DFT results

## tetragonal Cd3Sm4 (I4/mmm, #139)
r2SCAN results
unit cell volume (14 atoms): 398.2 Å³
volume per atom: 28.44 Å³

## 3C-SiC (F-43m)
RPBE results
unit cell volume: 85.28 Å³
number of formula units Z: 4

## tetragonal InNi5Sb (P4/mmm, #123)
r2SCAN results
unit cell volume: 97.30 Å³
number of atoms in the cell: 7
volume per atom: 13.90 Å³

## tetragonal Ba3O4Sn (I4/mmm, #139)
PET-MAD-S 1.6 (machine-learned potential) results
unit cell volume: 321.9 Å³
number of formula units Z: 2

## orthorhombic AsGa (Cmc21, #36)
GFN1-xTB (tight binding) results
unit cell volume: 192.5 Å³
number of formula units Z: 4

## tetragonal HfO6PbSr2 (P4/mmm, #123)
PBEsol results
unit cell volume: 143.8 Å³
number of formula units Z: 1
volume per atom: 14.38 Å³

## stannite Cu2GeSe4Zn (I-42m, #121)
r2SCAN results
unit cell volume: 348.3 Å³
number of formula units Z: 2

## trigonal ordered Sc0.75Ga0.5Al0.75BN3 (P3, #143)
MACE-MPA-0 (machine-learned potential) results
unit cell volume: 237.5 Å³
number of atoms in the cell: 24

## wurtzite CdO (P63mc, #186)
r2SCAN results
unit cell volume: 65.88 Å³
number of formula units Z: 2
volume per atom: 16.47 Å³

## orthorhombic CuP2PdV (Pmn21, #31)
r2SCAN+rVV10 results
unit cell volume: 1108 Å³
number of atoms in the cell: 80

## CoCu (C2/m)
MEAM (force field) results
unit cell volume (8 atoms): 93.02 Å³

## Cu4MnTe4 (C2/m)
r2SCAN results
unit cell volume: 403.6 Å³
number of atoms in the cell: 18

## cubic Cs2CuI6In (Fm-3m, #225)
PBE results
unit cell volume: 1636 Å³
number of formula units Z: 4

## rhombohedral InO3Sb (R3m, #160)
r2SCAN results
unit cell volume (hexagonal axes, 15 atoms): 236.7 Å³

## trigonal ordered Cd0.5Hg0.5Te (P3m1, #156)
vdW-DF-cx results
unit cell volume: 140.0 Å³
number of atoms in the cell: 4

## Al4In4Sb7As (Fmm2)
PBEsol results
unit cell volume: 1981 Å³
number of formula units Z: 4
volume per atom: 30.95 Å³

## hexagonal TeW (P63/m, #176)
r2SCAN results
unit cell volume: 348.1 Å³
number of formula units Z: 6
volume per atom: 29.01 Å³

## tetragonal Bi2CK2Zr2 (I4/mmm, #139)
r2SCAN results
unit cell volume: 393.0 Å³
number of atoms in the cell: 14

## rhombohedral Cs4O8SrV2 (R-3m, #166)
PBE results
unit cell volume (hexagonal axes): 1110 Å³
number of atoms in the cell: 45

## monoclinic Hf2N6Nb2TiZr (C2, #5)
PBEsol results
unit cell volume: 260.4 Å³
number of formula units Z: 2
volume per atom: 10.85 Å³

## trigonal CuGaSe2 (P3m1, #156)
r2SCAN+SOC results
unit cell volume (4 atoms): 88.46 Å³

## orthorhombic SiTe (Cmc21, #36)
LDA results
unit cell volume (8 atoms): 213.3 Å³

## V3Rh3Ir2 (Immm)
r2SCAN results
unit cell volume: 220.0 Å³
number of atoms in the cell: 16

## cubic InPbTm6 (Fm-3m, #225)
r2SCAN results
unit cell volume: 873.0 Å³
number of atoms in the cell: 32